Computed values

* Zr3NiO in Cmcm: r2SCAN volume 16 Å3/atom
* WRu5Al4 in P4/mmm: PET-OMat-S (machine-learned potential) lowest zone-centre optic mode frequency (negative when imaginary) 69.24 cm-1
* Hf5AlPb2 in I4/mcm: r2SCAN formation energy per atom -0.3 eV/atom
* Hg4SnSe3Te2 in R3m: r2SCAN lowest zone-centre optic mode frequency (negative when imaginary) -26.95 cm-1
* YNi9Zn2 in R-3m: r2SCAN formation energy per atom -0.1 eV/atom
* Sr2MgAu3Al4 in P-4m2, neutral Mg-on-Au antisite (4-fold site), 30-atom cell, from the pure elements: BEEF-vdW (remark: doubtful: it includes the strain energy of another functional's geometry) formation enthalpy 1.2 eV
* CuPt3O8 in R-3m: r²SCAN+rVV10 formation energy per atom -0.5 eV/atom
* C18H32MnN2O8P2 in P-1: r²SCAN+rVV10 electron effective mass m_e* at 2° to [10−1] 2.8 mₑ, electron effective mass m_e* at 23° to [101] 40 mₑ
* Ti9C2O4 in P-3c1: r2SCAN mean Ti Bader volume 11.5 Å^3, mean C Bader volume 13.4 Å^3, mean O Bader volume 9.9 Å^3
* Ag5Zn7 in C2/m: r2SCAN L* value 88, colour parameter a* 0.00, yellowness (b*) 1, CIE 1976 a,b chroma 1
* Cs2Cd2F4BrCl in I4mm, lattice fixed to that of Rb2Cd2F4BrCl: HSE06 theoretical band-gap energy 4.6 eV
* Ga2BAs3 in Imm2, lattice fixed to that of Ga2BP3: PBEsol (remark: without LO-TO splitting) ω_max(Γ) 704 cm-1
* Ca3Ti2O7 in Cmc2_1, neutral vacancy on the calcium sublattice, Wyckoff position 8b (0.19, 0.24, 0.08), in the Ca-rich limit: r2SCAN formation energy before relaxation 10.47 eV, total magnetic moment change ΔM 2 μ_B
* Pd3GaSn2 in Cmcm: r2SCAN unscreened Drude ħω_p 6.05 eV, minimum Drude plasma frequency over polarization directions 5.50 eV, lowest plasmon frequency 11.59 eV, −ε_1/ε_2 at 633 nm 0.82, solar absorptivity of the opaque material 32 %, visible light transmission (VLT) through a 10 nm film 34 %
* GdFeO3 in Pnma, at 300 K: r²SCAN+U κ_L along a in a single 100 nm grain 3.5 W/(m K), κ_L along b in a single 100 nm grain 3.8 W/(m K), intragranular κ_lat along the c axis (grain size 100 nm) 3.7 W/(m K)
* Y5Bi4Se in I4/m: r²SCAN+rVV10 net magnetization 0.0 μ_B/atom
* BaGeSe2 in Pmc2_1: r²SCAN+rVV10 (remark: without LO-TO splitting) ω_max(Γ) 269 cm-1
* SrCa2Se3 in P-3m1, nitrogen-on-selenium substitution, crystallographic site 2d, x/a = 1/3, y/b = 2/3, z/c = 0.82: r²SCAN+rVV10 with HSE06 band edges FWHM at 300 K of the luminescence from electron capture by a centre of charge 0 0.45 eV
* Cu2B2Se3S in C2: r2SCAN (remark: signs depend on the cell's orientation) linear electrooptic coefficient r63 (electronic only) -0.51 pm/V, linear electrooptic coefficient r12 (electronic only) 0.54 pm/V, linear electrooptic coefficient r61 (electronic only) 0.50 pm/V, linear electrooptic coefficient r52 (electronic only) -0.52 pm/V, linear electrooptic coefficient r32 (electronic only) -0.50 pm/V, linear electrooptic coefficient r43 (electronic only) -0.50 pm/V
* Zr2NiPd3Al2 in P3m1: r2SCAN volume 16 Å3/atom
* RhSbO4 in I4_1md: r²SCAN with spin–orbit coupling (remark: The undoped crystal's own electrons and holes change the coefficient by 10 μV/K or more up to 10¹⁸ per cm³ at 600 K and up to 10²⁰ at 900 K, and the second set's often at heavier doping and lower temperature too. Those values, of which some even have their sign reversed, hang on the gap, and on giving electrons and holes the same relaxation time. r2SCAN usually makes a gap too narrow. HSE06 gives these bands a gap of 1.98 eV) intrinsic Seebeck coefficient at 600 K with DOS scattering -600 μV/K, intrinsic Seebeck coefficient at 900 K with DOS scattering -389 μV/K
* NaPO3 in P-1, chlorine-on-oxygen substitution, 2i site at (0.13, 0.73, 0.51): HSE06 (+/-) thermodynamic transition level above the valence band edge 4.46 eV, (+/-) thermodynamic transition level below the conduction band edge 2.74 eV
* Ag2CoScF7 in Imma: r²SCAN+U and HSE06 frequency of the most intense IR-active phonon 475 cm-1, I_IR of the strongest band 570 km/mol, total infrared intensity 3140 km/mol, highest polar LO phonon frequency 594 cm-1
* TaNb3C2As2 in P3m1, lattice fixed to that of TaNb3C2P2: PET-OMat-S (machine-learned potential) lowest zone-centre optic mode frequency (negative when imaginary) 110.1 cm-1